DFT results

Q: What does r2SCAN meta-GGA give for Hf2VNi (space group P4/mmm)?
A: The energy above hull is 43 meV/atom, the cohesive energy is 5.72 eV/atom, the states at Fermi level is 0.98 per eV per atom, the unenhanced Sommerfeld coefficient is 9.28 mJ/(mol K²), the density is 11.31 g/cm³ and the formation energy with spin-orbit coupling is -0.216 eV/atom.

Task: estimate the PBEsol+DMFT result for manganese tetraboride (MnB4) (space group No. 58) (+3% biaxial strain in the (100) plane).
Answer: electronic heat capacity coefficient γ 13.615 mJ/(mol K²)

Task: estimate the r2SCAN meta-GGA result for PtScSi2 (space group No. 62).
Answer: energy above hull 50 meV/atom, cohesive energy 5.66 eV/atom, states at Fermi level 0.37 per eV per atom, unenhanced Sommerfeld coefficient 3.52 mJ/(mol K²), density 7.25 g/cm³ and formation energy with spin-orbit coupling -0.901 eV/atom

Q: What does r2SCAN+U give for AmCu3SrBaO7 (space group No. 25)?
A: The states at Fermi level is 0.38 per eV per atom, the unenhanced Sommerfeld coefficient is 11.6 mJ/(mol K²), the density is 7.48 g/cm³, the formation energy with spin-orbit coupling is -2.038 eV/atom and the states at Fermi level with spin-orbit coupling is 0.36 per eV per atom.

Task: estimate the PBEsol+DMFT result for the (11-20) ZnCr4C2P surface (space group No. 187) (4.3 Å film).
Answer: electronic heat capacity coefficient γ 47.800 mJ/(mol K²)

Task: estimate the r2SCAN meta-GGA result for Ni14RuIr (space group Amm2).
Answer: energy above hull 58 meV/atom, cohesive energy 4.86 eV/atom, states at Fermi level 1.16 per eV per atom, unenhanced Sommerfeld coefficient 43.7 mJ/(mol K²), density 10.43 g/cm³ and formation energy with spin-orbit coupling 0.049 eV/atom

Task: estimate the r2SCAN meta-GGA result for Al3AuHf2 (space group No. 69).
Answer: energy above hull 71 meV/atom, cohesive energy 5.01 eV/atom, states at Fermi level 0.28 per eV per atom, unenhanced Sommerfeld coefficient 3.90 mJ/(mol K²), density 9.93 g/cm³ and formation energy with spin-orbit coupling -0.534 eV/atom

Task: estimate the r2SCAN meta-GGA result for RbSeF5 (space group No. 62).
Answer: vibrational entropy (50 K) 37.8 J/(mol K), vibrational entropy (100 K) 86.1 J/(mol K), vibrational entropy (200 K) 161.7 J/(mol K), vibrational entropy (298 K) 217.7 J/(mol K), vibrational entropy (600 K) 329.0 J/(mol K) and vibrational entropy (1000 K) 415.8 J/(mol K)

Task: estimate the r2SCAN meta-GGA result for ZnSc6P2S3 (space group No. 12).
Answer: energy above hull 64 meV/atom, cohesive energy 5.11 eV/atom, states at Fermi level 0.35 per eV per atom, unenhanced Sommerfeld coefficient 9.8 mJ/(mol K²) and density 3.69 g/cm³

Task: estimate the r2SCAN meta-GGA result for Pd5Pt4Ge4 (space group I4/m).
Answer: energy above hull 51 meV/atom, cohesive energy 4.94 eV/atom, states at Fermi level 0.27 per eV per atom, unenhanced Sommerfeld coefficient 8.3 mJ/(mol K²), density 13.39 g/cm³ and formation energy with spin-orbit coupling -0.397 eV/atom

Task: estimate the r2SCAN, harmonic result for WC-type ruthenium monoboride (RuB).
Answer: ratio of the lowest phonon gap's upper edge to its lower (1 if there is no gap) by r2SCAN 1.36, zero-point energy by r2SCAN 72.5 meV per atom and vibrational entropy at 298 K by r2SCAN 31.6 J/(mol K)

Q: What does r2SCAN meta-GGA give for Ga6Cu4La (space group No. 187)?
A: The energy above hull is 55 meV/atom, the cohesive energy is 3.61 eV/atom, the states at Fermi level is 0.33 per eV per atom, the unenhanced Sommerfeld coefficient is 8.5 mJ/(mol K²) and the density is 7.66 g/cm³.

Q: What does r2SCAN+rVV10 give for Ti–Hf–O glass (20.3 at.% Ti, 13 at.% Hf and 66.7 at.% O) (remark: a learned potential made the glass)?
A: The vibrational entropy at 300 K is 2.19 k_B per atom and the zero-point energy is 72.4 meV/atom.

Q: What does r2SCAN meta-GGA give for α-CuAgPO4?
A: The isochoric heat capacity (50 K) is 33.6 J/(mol K), the isochoric heat capacity (100 K) is 65.1 J/(mol K), the isochoric heat capacity (200 K) is 102.9 J/(mol K), the isochoric heat capacity (298 K) is 125.3 J/(mol K), the isochoric heat capacity (600 K) is 156.1 J/(mol K) and the isochoric heat capacity (1000 K) is 166.6 J/(mol K).

Q: What does r2SCAN meta-GGA give for Sc4GaC2Bi (space group P-6m2)?
A: The energy above hull is 26 meV/atom, the cohesive energy is 5.27 eV/atom, the states at Fermi level is 0.25 per eV per atom, the unenhanced Sommerfeld coefficient is 4.80 mJ/(mol K²), the density is 5.56 g/cm³ and the formation energy with spin-orbit coupling is -0.701 eV/atom.

Task: estimate the PBEsol+DMFT result for a (100) film of RhPdAs (about 8 Å thick (on the ordered crystal's own axes), with Ir for the outermost Rh).
Answer: electronic heat capacity coefficient γ 3.021 mJ/(mol K²)

Q: What does PBEsol+DMFT give for TiHfN (space group No. 65)?
A: The electronic heat capacity coefficient γ is 3.840 mJ/(mol K²).

Task: estimate the r2SCAN meta-GGA result for NbMnCa2O6 (space group No. 14).
Answer: energy above hull 9 meV/atom, cohesive energy 6.05 eV/atom, states at Fermi level 0.03 per eV per atom, unenhanced Sommerfeld coefficient 0.7 mJ/(mol K²) and density 4.63 g/cm³

Q: What does PBEsol+DMFT give for RhPd (space group P-6m2)?
A: The electronic heat capacity coefficient γ is 12.730 mJ/(mol K²).

Q: What does r2SCAN meta-GGA give for dibarium silicide (Ba2Si) (space group No. 62)?
A: The vibrational entropy (50 K) is 31.2 J/(mol K), the vibrational entropy (100 K) is 67.2 J/(mol K), the vibrational entropy (200 K) is 113.4 J/(mol K), the vibrational entropy (298 K) is 142.2 J/(mol K), the vibrational entropy (600 K) is 193.8 J/(mol K) and the vibrational entropy (1000 K) is 231.6 J/(mol K).

Task: estimate the PBEsol+DMFT result for MoCr2Se4Te2 (space group No. 156) (remark: not the ground state).
Answer: electronic heat capacity coefficient γ 8.505 mJ/(mol K²)

Q: What does PBEsol+DMFT give for Pt3Pd3Ta2Mg4 (space group No. 123)?
A: The electronic heat capacity coefficient γ is 11.52 mJ/(mol K²).

Task: estimate the r2SCAN meta-GGA result for MgZn (space group Pmma).
Answer: energy above hull 46 meV/atom, cohesive energy 1.67 eV/atom, states at Fermi level 0.27 per eV per atom, unenhanced Sommerfeld coefficient 1.26 mJ/(mol K²) and density 4.31 g/cm³

Q: What does r2SCAN meta-GGA give for Pb2Sb2O7 (space group Fd-3m)?
A: The energy above hull is 93 meV/atom, the cohesive energy is 4.20 eV/atom, the states at Fermi level is 0.37 per eV per atom, the unenhanced Sommerfeld coefficient is 9.5 mJ/(mol K²), the density is 8.32 g/cm³ and the formation energy with spin-orbit coupling is -1.348 eV/atom.

Q: What does r2SCAN meta-GGA give for Rh6Cr5Mo (space group No. 10)?
A: The cohesive energy is 4.79 eV/atom, the states at Fermi level is 0.84 per eV per atom, the unenhanced Sommerfeld coefficient is 23.9 mJ/(mol K²) and the density is 9.77 g/cm³.

Task: estimate the r2SCAN meta-GGA result for In2MoHf5 (space group No. 139).
Answer: energy above hull 85 meV/atom, cohesive energy 5.42 eV/atom, states at Fermi level 0.64 per eV per atom, unenhanced Sommerfeld coefficient 12.16 mJ/(mol K²), density 12.11 g/cm³ and formation energy with spin-orbit coupling -0.147 eV/atom

Q: What does r2SCAN meta-GGA give for Pt4NbZr (space group No. 12)?
A: The energy above hull is 55 meV/atom, the cohesive energy is 6.74 eV/atom, the states at Fermi level is 0.30 per eV per atom, the unenhanced Sommerfeld coefficient is 4.20 mJ/(mol K²), the density is 15.84 g/cm³ and the formation energy with spin-orbit coupling is -0.895 eV/atom.

Task: estimate the r2SCAN meta-GGA result for CaIrCuSi2 (space group I-4m2).
Answer: energy above hull 68 meV/atom, cohesive energy 5.15 eV/atom, states at Fermi level 0.38 per eV per atom, unenhanced Sommerfeld coefficient 4.50 mJ/(mol K²), density 7.12 g/cm³ and formation energy with spin-orbit coupling -0.653 eV/atom

Q: What does r2SCAN meta-GGA give for Pt14MoNb (space group No. 123)?
A: The energy above hull is 38 meV/atom, the cohesive energy is 6.02 eV/atom, the states at Fermi level is 0.82 per eV per atom, the unenhanced Sommerfeld coefficient is 31.0 mJ/(mol K²), the density is 19.72 g/cm³ and the formation energy with spin-orbit coupling is -0.275 eV/atom.

Task: estimate the r2SCAN+rVV10, quasi-harmonic to first order, at constant pressure, with the electrons' part, if any result for Rh2BaSb2 (space group No. 15).
Answer: heat capacity at constant pressure at 300 K by r2SCAN 122.5 J/(mol K)

Q: What does r2SCAN meta-GGA give for V4Si2N (space group No. 55)?
A: The energy above hull is 74 meV/atom, the cohesive energy is 5.48 eV/atom, the states at Fermi level is 0.59 per eV per atom, the unenhanced Sommerfeld coefficient is 9.66 mJ/(mol K²) and the density is 5.42 g/cm³.

Task: estimate the r2SCAN meta-GGA result for Hf2Sb (space group No. 139).
Answer: energy above hull 68 meV/atom, cohesive energy 5.55 eV/atom, states at Fermi level 0.49 per eV per atom, unenhanced Sommerfeld coefficient 3.48 mJ/(mol K²), density 12.23 g/cm³ and formation energy with spin-orbit coupling -0.459 eV/atom